Computed values

We ran r2SCAN with HSE06's shift on a-Si26Ge12S53Te9 (remark: a learned potential made the glass) and found that its optical constant n at 1550 nm is 2.194.

When a-Ge40As13S24Se23 is calculated with r2SCAN with HSE06's shift (remark: a learned potential made the glass), the optical constant n at 1550 nm is 3.011.

When amorphous As40S35Te25 is calculated with r2SCAN with HSE06's shift (remark: a learned potential made the glass), the optical constant n at 1550 nm is 3.137.

When a-Ge39Sb21Se24S16 is calculated with r2SCAN with HSE06's shift (remark: a learned potential made the glass), the optical constant n at 1550 nm is 4.015.